Q: What does r²SCAN+SOC give for Ni14GaAl (P4/mmm)?
A: The spin magnetization is 0.57 T.